First-principles data

Pr2C2H [#11], spin-orbit: if heavy by phonons alone in r2SCAN, at 300 K → resistivity due to phonon scattering at room temperature, calculated with the r2SCAN functional and any correction for spin-orbit interaction 39.79 μΩ cm, electron λ_mfp (300 K, r2SCAN, any SOC correction applied) 4.9 nm